LAK gives ScAl2Si2 [No. 164] a ΔH_f of -0.26 eV per atom.

r2SCAN+rVV10 predicts that CsIn5Te8 [P2] has a ΔH_f of -0.54 eV per atom.